First-principles data

* TiSi2C3 (space group I-4m2): PBEsol lowest q = 0 optical phonon frequency ν_opt (minus sign if imaginary) 209.4 cm-1
* YPO4 (space group I41/amd, #141), on the lattice of YVO4: PBEsol lowest q = 0 optical phonon frequency ν_opt (minus sign if imaginary) 147.2 cm-1
* WIrGe2 (space group Fm-3m, #225): r2SCAN lowest q = 0 optical phonon frequency ν_opt (minus sign if imaginary) 113.0 cm-1, λe-ph 0.862, 300 K electron mean free path 3.854 nm
* Ta2MoN3 (space group P-6, #174): r2SCAN lowest q = 0 optical phonon frequency ν_opt (minus sign if imaginary) 141.5 cm-1
* Mg2Pb2Se3Te (space group P3m1, #156): PET-MAD-S 1.6 (machine-learned potential) lowest q = 0 optical phonon frequency ν_opt (minus sign if imaginary) -25.52 cm-1
* Mo2SiP (space group P-6m2): PET-MAD-S 1.6 (machine-learned potential) lowest q = 0 optical phonon frequency ν_opt (minus sign if imaginary) 193.3 cm-1
* rutile SnO2, +3.6% shear strain between [001] and [100]: rigid-ion Morse (force field) lowest q = 0 optical phonon frequency ν_opt (minus sign if imaginary) 170.1 cm-1
* Ag2SiO3 (space group Cmcm, #63): PBEsol lowest q = 0 optical phonon frequency ν_opt (minus sign if imaginary) 17.15 cm-1